First-principles data

Sc2MnCuSi4 (Amm2), +2.4% biaxial strain in the (001) plane, other dimensions held; GGA-PBEsol; electronic DOS in a window of about ±0.2 eV centered on the Fermi energy 0.494 states/eV per atom; energy difference ΔE with respect to the unstrained lattice 17.51 meV per atom; mean biaxial stress (tension positive) 7.969 GPa
Nb6Si2BC (#12), keeping the Zr6Si2BC lattice; r²SCAN; electronic DOS in a window of about ±0.2 eV centered on the Fermi energy 0.516 states/eV per atom
Ba2PtCuSb2 (P-6m2), +1.5% biaxial strain in the (0001) plane; TASK; electronic DOS in a window of about ±0.2 eV centered on the Fermi energy 0.421 states/eV per atom
TiAu2Ga (#194), keeping the TiPt2Ga lattice; r²SCAN; electronic DOS in a window of about ±0.2 eV centered on the Fermi energy 0.688 states/eV per atom